Simulation summary

C₂Cl₄N₃P in Cmcm, at 1 GPa by rVV10 (remark: doubtful) -> average electron effective mass 3.04 m0
CsAlSnF6 in Cm by r2SCAN -> average electron effective mass 0.98 m0
ZrLiNaF₆ in P312 by OFR2 (remark: doubtful) -> average electron effective mass 5.87 m0
Hf₂Sc₂O₇ in C2/m by r2SCAN -> average electron effective mass 1.80 m0
YH3 in P63cm by r2SCAN -> average electron effective mass 0.48 m0
NpNiBaO₆ in C2 by r2SCAN+U -> average electron effective mass 37.00 m0
SrAsH in R3m, +1.5% biaxial strain in the (0001) plane, other dimensions held by r2SCAN-L -> average electron effective mass 0.40 m0
W₂TlCsO₈ in P-3m1 by r2SCAN -> average electron effective mass 7.60 m0
Hg4P6N12O in I-43m by r2SCAN -> average electron effective mass 0.79 m0
BaY2F8 in P4/mmm by r2SCAN -> average electron effective mass 0.81 m0
CsSbPoO₆ in Imma by r2SCAN -> average electron effective mass 0.33 m0
PaRbCs₂Se₄ in P2/m by r2SCAN+rVV10 -> average electron effective mass 7.20 m0